compound & space group & method & result \\
\hline
BiSbTe$_{3}$ & P2$_{1}$/m & PET-MAD-S 1.6+D3(BJ) (machine-learned potential) & cell volume 340.6 Å³; number of atoms in the cell 10; volume per atom 34.06 Å³ \\
MgAlSi & P4/nmm & PBE & cell volume 110.4 Å³; number of formula units Z 2; volume per atom 18.39 Å³ \\
Ti$_{5}$Si & R32 & OFR2 & cell volume (hexagonal axes) 287.0 Å³; number of atoms in the cell 18 \\
BaIrNiAu & R3m & HSE12+SOC & cell volume (hexagonal axes, Z = 3) 275.7 Å³; volume per atom 22.98 Å³ \\
MgPtCuSn & F-43m & r2SCAN & cell volume (16 atoms) 261.8 Å³ \\
KScCl2F2 & P4/mmm & r2SCAN & cell volume 135.3 Å³; number of atoms in the cell 6 \\
MgFePt$_{2}$ & Pmmm & LDA & cell volume 55.96 Å³; number of formula units Z 1 \\
RbScF$_{2}$Cl$_{2}$ & P4/mmm & BEEF-vdW & cell volume 147.2 Å³; number of formula units Z 1; volume per atom 24.54 Å³ \\